{"compound": "InSiTe3", "space_group": "P-31m", "system": "(0001) surface, terminated by 3 Te over Si, from the bulk band edges", "method": "r2SCAN+rVV10", "surface electron affinity χ [eV]": 4.71}
{"compound": "Sr2Ni(SeO3)3", "space_group": "P-1", "system": "(1-10) surface, terminated by O over SeO, from the bulk band edges", "method": "r2SCAN+U", "surface electron affinity χ [eV]": 2.60}
{"compound": "hollandite-type MnO2", "system": "(110) surface, 13.7 Å thick", "method": "DFT-PBEsol", "remark": "not the ground state", "surface electron affinity χ [eV]": 6.71, "experimental value": "MnO2 (β, P42/mnm): surface electron affinity = 5.29 eV (pyrolytic, n-type, high vacuum after heat treatment)"}
{"compound": "SrMg2O3", "space_group": "Immm", "system": "(100) surface, 10.0 Å film", "method": "SCAN+rVV10", "surface electron affinity χ [eV]": 1.90}
{"compound": "AgNbO(SeO3)2", "space_group": "Cmcm", "system": "(310) surface, ending in OSe (out of O2Se) over 2 O, half a plane of Ag, Se, 2 O, O (out of O2Se) and Nb2O2, from the bulk band edges", "method": "DFT-HSE06", "surface electron affinity χ [eV]": 3.37}
{"compound": "BaCa(O2)2", "space_group": "P-1", "system": "(001) surface, terminated by O over Ba, from the bulk band edges", "method": "DFT-HSE06", "surface electron affinity χ [eV]": 0.86}
{"compound": "Ba2BiScO6", "space_group": "Fm-3m", "system": "(100) surface, ending in BiScO4 over Ba2O2, from the bulk band edges", "method": "DFT-r2SCAN", "surface electron affinity χ [eV]": 3.46}
{"compound": "CdZn2Se3", "space_group": "Cc", "system": "(010) surface, ending in CdZnSe over Se, from the bulk band edges", "method": "DFT-HSE06", "surface electron affinity χ [eV]": 4.20}